compound; symmetry; method; result
calcium bismuth antimonide (Ca4Bi2Sb); I4/mcm; PBE; unit-cell volume (28 atoms) 927.9 Å³
trirutile nickel tantalate; -; r2SCAN; "unit-cell volume (Z = 2) 203.0 Å³; volume per atom 11.28 Å³"
Ti5In3 intermetallic; Cmmm; PET-OMAD-S (machine-learned potential); "unit-cell volume 288.4 Å³; number of atoms in the cell 16; volume per atom 18.03 Å³"
Ru3PtNi2; Cmmm; PBEsol; "unit-cell volume 152.8 Å³; number of formula units Z 2"
AsCa2Ni4P3; P-4m2; r2SCAN; "unit-cell volume 147.7 Å³; number of atoms in the cell 10"
bismuthinite (bismuth sulphide); -; rev-vdW-DF2; "unit-cell volume (Z = 4) 540.6 Å³; volume per atom 27.03 Å³"
CaIn2O6Si; Cc; PBEsol; "unit-cell volume 519.9 Å³; number of atoms in the cell 40"
B3Ba3FeO9; R-3; r2SCAN+U; unit-cell volume (hexagonal axes, 96 atoms) 1278 Å³